First-principles data

Q: What does r2SCAN+rVV10 give for orthorhombic SrCs2Br2Cl2 [I2_12_12_1, No. 24]?
A: The volume of the unit cell (28 atoms) is 1011 Å³.

Q: What does PET-MAD-S 1.6 (machine-learned potential) give for trigonal Cd2BaCTe [P3m1, No. 156]?
A: The unit cell volume (Z = 1) is 129.8 Å³.

Task: estimate the PBEsol result for LaZn2Ga [Pmma].
Answer: conventional cell volume (8 atoms) 158.1 Å³ and volume per atom 19.77 Å³

Q: What does r²SCAN give for cubic NiLaH3 [Pm-3m, No. 221]?
A: The cell volume is 49.85 Å³ and the number of atoms in the cell is 5.

Task: estimate the r²SCAN result for tetragonal BiNi2Ho5 [I4/mcm, No. 140].
Answer: volume of the unit cell (32 atoms) 775.4 Å³

Task: estimate the r²SCAN result for monoclinic Al2ZnZr2 [C2/m, No. 12].
Answer: volume of the unit cell (Z = 4) 370.6 Å³ and volume per atom 18.53 Å³

Q: What does PBEsol give for cubic potassium (K) [Fm-3m, No. 225]?
A: The unit cell volume is 284.6 Å³ and the number of atoms in the cell is 4.

Task: estimate the r2SCAN+U result for rhombohedral FeCuLa2O6 [R-3, No. 148].
Answer: cell volume V (hexagonal axes, Z = 3) 354.3 Å³

Q: What does LDA give for orthorhombic Ga2InSb3 [Cmc2_1, No. 36]?
A: The cell volume is 711.9 Å³, the number of formula units Z is 4 and the volume per atom is 29.66 Å³.

Task: estimate the PBE result for 3C-gallium phosphide.
Answer: volume of the unit cell (Z = 4) 167.1 Å³

Q: What does r²SCAN give for monoclinic Pt4Mn [C2/m, No. 12]?
A: The conventional cell volume is 2410 Å³ and the number of atoms in the cell is 160.

Task: estimate the HSE06 result for orthorhombic Ag2SiSe3 [Cmc2_1, No. 36].
Answer: unit-cell volume 601.6 Å³ and number of atoms in the cell 24